First-principles data

Task: estimate the DFT-r2SCAN result for a (001)-oriented surface of LaRu<sub>2</sub>P<sub>2</sub> in I4/mmm (top layer a half-occupied layer of La, then P).
Answer: work function 1.98 eV

Task: estimate the r2SCAN+rVV10 result for hexagonal Sb<sub>2</sub>Te in P-3m1 (wavelength: 633, thickness: 10).
Answer: reflectance at 633 nm 72 %, plasmonic quality −ε1/ε2 at 633 nm 0.22, lightness L* 88, redness a* 1, yellowness b* -3 and chroma C* 4